Calculated properties

When AlGaO3 (R32) is calculated with PET-OMAD-S (machine-learned potential), the unit cell volume (hexagonal axes) is 274.3 Å³, the number of formula units Z is 6 and the volume per atom is 9.144 Å³.
When AsDyS (Pnma) is calculated with DFT (r2SCAN), the unit cell volume (Z = 4) is 248.0 Å³ and the volume per atom is 20.67 Å³.
We ran hybrid DFT (HSE06) on Cu5Ge (R32) and found that its unit cell volume (hexagonal axes) is 223.6 Å³ and its number of atoms in the cell is 18.
We ran DFT (PBE) on Co3GeIrSi (Pm) and found that its unit cell volume (12 atoms) is 144.4 Å³.
We ran r2SCAN+rVV10 on H5NNa2 (Cm) and found that its unit cell volume (Z = 2) is 189.4 Å³ and its volume per atom is 11.84 Å³.
When C6Si3Ti2V (P3m1) is calculated with MACE-MPA-0 (machine-learned potential), the unit cell volume (Z = 1) is 138.9 Å³.
We ran r2SCAN+D4 on trigonal cesium nitrate and found that its unit cell volume is 777.6 Å³ and its number of formula units Z is 9.
We ran DFT (r2SCAN) on CeMnC (P42/mmc) and found that its unit cell volume is 103.7 Å³, its number of formula units Z is 2 and its volume per atom is 17.29 Å³.
We ran hybrid DFT (HSE06) on Pb3Sn2S3Se2 (R3m) and found that its unit cell volume (hexagonal axes) is 805.0 Å³ and its number of atoms in the cell is 30.
When HgMg2ZnTe4 (Pmm2) is calculated with DFT (LDA), the unit cell volume is 255.4 Å³ and the number of atoms in the cell is 8.
We ran SevenNet-l3i5 (machine-learned potential) on Eu2O2Se (P-3m1) and found that its unit cell volume is 97.19 Å³ and its number of formula units Z is 1.
We ran DFT (r2SCAN) on Al4Nb2Y (I4/mmm) and found that its unit cell volume (14 atoms) is 259.4 Å³ and its volume per atom is 18.53 Å³.
We ran DFT (PBEsol) on Co2Pt2Ni3Al7 (P4/mmm) and found that its unit cell volume (14 atoms) is 172.5 Å³ and its volume per atom is 12.32 Å³.
When C3H5NO2 (P-1) is calculated with rVV10, the unit cell volume is 184.2 Å³ and the number of atoms in the cell is 22.
We ran DFT (PBEsol) on Pd2AgAu (P2/m) and found that its unit cell volume is 62.38 Å³, its number of atoms in the cell is 4 and its volume per atom is 15.59 Å³.
We ran r2SCAN+rVV10 on Cu3Sn2O5 (P1) and found that its unit cell volume is 920.0 Å³ and its number of formula units Z is 8.
We ran r2SCAN+rVV10 on Pd2Te3Se3 (R-3m) and found that its unit cell volume (hexagonal axes) is 542.6 Å³ and its number of formula units Z is 3.
We ran r2SCAN+rVV10 on B2O2S (P21/m) and found that its unit cell volume is 487.5 Å³, its number of atoms in the cell is 30 and its volume per atom is 16.25 Å³.
When CaCeH6Re (F-43m) is calculated with hybrid DFT (HSE06), the unit cell volume is 396.4 Å³ and the number of formula units Z is 4.
We ran LAK on As2Pd2Y (P-3m1) and found that its unit cell volume (Z = 1) is 102.9 Å³.
We ran DFT (PBE) on O6Sc2SrZr (R32) and found that its unit cell volume (hexagonal axes) is 389.5 Å³ and its number of atoms in the cell is 30.
We ran r2SCAN+rVV10 on GeSn3Te4 (Amm2) and found that its unit cell volume is 499.1 Å³ and its number of formula units Z is 2.
We ran SevenNet-l3i5+D3(BJ) (machine-learned potential) on Al2LaO6Y (P4/mmm) and found that its unit cell volume is 104.8 Å³ and its number of atoms in the cell is 10.
We ran r2SCAN+D3(BJ) on tetradymite (Bi2STe2) (R-3m) and found that its unit cell volume (hexagonal axes) is 476.9 Å³ and its number of atoms in the cell is 15.
We ran optB88-vdW on CsLaSeTe (R3m) and found that its unit cell volume (hexagonal axes, 12 atoms) is 472.7 Å³.
We ran DFT (r2SCAN) on NiPt6Rh4Ru (P-1) (remark: doubtful) and found that its unit cell volume is 172.0 Å³, its number of formula units Z is 1 and its volume per atom is 14.33 Å³.
We ran vdW-DF3-opt2 on Al6GaSb7 (R3m) and found that its unit cell volume (hexagonal axes) is 1242 Å³ and its number of formula units Z is 3.
When BIn4N8Sc3 (P3m1) is calculated with revTPSS, the unit cell volume is 229.3 Å³, the number of atoms in the cell is 16 and the volume per atom is 14.33 Å³.
When N6NbTa5 (Imm2) is calculated with DFT (PBEsol), the unit cell volume is 269.0 Å³, the number of formula units Z is 2 and the volume per atom is 11.21 Å³.
When In15P8Sb8W (C2) is calculated with r2SCAN+rVV10, the unit cell volume (Z = 2) is 1880 Å³.
When Y4TiN5 (I4/m) is calculated with DFT (PBEsol), the unit cell volume is 263.3 Å³ and the number of atoms in the cell is 20.
When zinc-blende CdS (F-43m) is calculated with DFT (PBE), the unit cell volume is 209.2 Å³ and the number of atoms in the cell is 8.